{"formula": "Ga5Al7", "sg": "C2/m", "xc": "r2SCAN", "cell volume (Z = 2) [Å³]": 396.7, "volume per atom [Å³]": 16.53}